DFT results

formula; symmetry; method; σ_abs/V for a small spherical nanoparticle in water at λ = 400–700 nm [μm²/μm³]; σ_abs/V for a small spherical nanoparticle in water at λ = 700–1350 nm [μm²/μm³]
Tl3BiSe4; #166; r2SCAN+rVV10; 7.2; 4.0